{"formula": "CaCuF6Ni", "sg": "P42nm, tetragonal", "xc": "r2SCAN+U", "hull distance [meV per atom]": 71, "crystallographic density Dx [g/cm^3]": 4.06}
{"formula": "CaF6Ge", "sg": "P312, trigonal", "xc": "DFT-r2SCAN", "hull distance [meV per atom]": 7, "cohesive energy (E_coh) [eV per atom]": 4.70, "crystallographic density Dx [g/cm^3]": 3.47}
{"formula": "α-AgNpO5Se", "xc": "DFT-r2SCAN", "hull distance [meV per atom]": 15, "cohesive energy (E_coh) [eV per atom]": 4.81, "crystallographic density Dx [g/cm^3]": 7.03, "ΔEf with SOC [eV per atom]": -1.817}
{"formula": "F6MnSn", "sg": "R-3, rhombohedral", "xc": "r2SCAN+U", "hull distance [meV per atom]": 0.0, "crystallographic density Dx [g/cm^3]": 4.13, "ΔEf with SOC [eV per atom]": -2.847, "expt.": "density 3.99 g/cm³ (LiSbF6 type, from X-ray cell)"}
{"formula": "AuNbO8P2", "sg": "C2/m, monoclinic", "xc": "DFT-r2SCAN", "hull distance [meV per atom]": 30, "cohesive energy (E_coh) [eV per atom]": 5.48, "crystallographic density Dx [g/cm^3]": 4.12, "ΔEf with SOC [eV per atom]": -2.197}
{"formula": "Br2O11Te4Zr2", "sg": "P-1, triclinic", "xc": "r2SCAN+rVV10", "hull distance [meV per atom]": 0.0, "cohesive energy (E_coh) [eV per atom]": 4.87, "crystallographic density Dx [g/cm^3]": 5.16, "ΔEf with SOC [eV per atom]": -1.893}
{"formula": "C14H14CoN2O8", "sg": "P-1", "xc": "r2SCAN+rVV10", "hull distance [meV per atom]": 268, "cohesive energy (E_coh) [eV per atom]": 4.96, "crystallographic density Dx [g/cm^3]": 1.94}
{"formula": "Ba11O23W4", "sg": "P1, triclinic", "xc": "DFT-r2SCAN", "hull distance [meV per atom]": 5, "cohesive energy (E_coh) [eV per atom]": 6.08, "crystallographic density Dx [g/cm^3]": 6.64, "ΔEf with SOC [eV per atom]": -2.932}
{"formula": "CdLa2O6Rh", "sg": "P21/c, monoclinic", "xc": "DFT-r2SCAN", "hull distance [meV per atom]": 9, "cohesive energy (E_coh) [eV per atom]": 5.55, "crystallographic density Dx [g/cm^3]": 7.22}
{"formula": "Cl6Cs2Pd", "sg": "Fm-3m, cubic", "xc": "r2SCAN+rVV10", "hull distance [meV per atom]": 0.0, "cohesive energy (E_coh) [eV per atom]": 3.07, "crystallographic density Dx [g/cm^3]": 3.75}
{"formula": "Rb3Li2PbCl9", "sg": "P-3m1", "xc": "r2SCAN+rVV10", "hull distance [meV per atom]": 32, "cohesive energy (E_coh) [eV per atom]": 3.20, "crystallographic density Dx [g/cm^3]": 3.32, "ΔEf with SOC [eV per atom]": -1.806}
{"formula": "TcBr3", "sg": "P63/mcm", "xc": "r2SCAN+rVV10", "hull distance [meV per atom]": 37, "cohesive energy (E_coh) [eV per atom]": 3.27, "crystallographic density Dx [g/cm^3]": 5.06}